| Compound | Space group | Theory | B0 [GPa] | expt. |
|---|---|---|---|---|
| AlB2-type titanium diboride | P6/mmm, hexagonal | GGA-PBEsol | 266 | bulk modulus 251 GPa (298 K, adiabatic) |
| ordered Cs0.25K0.75Br | Pm-3m, cubic | GGA-PBE | 13 | - |
| AgCu2Sb | P-6m2 | GGA-PBEsol | 101 | - |
| Al4Sb3As | P-43m | GGA-PBEsol | 58 | - |